formula  space group  method  formation energy from the elements [eV per atom]  observed
silver(I) chloride  Cmcm  rev-vdW-DF2  -0.41  AgCl (cubic, Fm-3m): formation enthalpy -127 kJ/mol (298 K)
Hf5Pd3  P4/mmm  vdW-DF-cx  -0.54  -
HgCd4S2Te3  R3m  MACE-MPA-0 (machine-learned potential)  -0.44  -
Ru3Rh  P63/mmc  DFT-r2SCAN  0.01  -
NaHgBiBr3Cl3  P1  DFT-r2SCAN  -1.15  -
Zr2SnSe6  P-31m  PET-OMat-S+D3(BJ) (machine-learned potential)  -0.96  -
Tl2BaSe2  R-3m  HSE06+D3  -1.17  -
Co5Pd  C2/m  DFT-r2SCAN  0.06  -
ScHfSnC  P-6m2  DFT-r2SCAN  -0.84  -
Ti6IrS2  P-62m  PET-OMat-S (machine-learned potential)  -0.82  -
Sr2NiPd  R3m  r²SCAN+rVV10  -0.25  -
Ta5V3N6  C2/m  BEEF-vdW  -0.85  -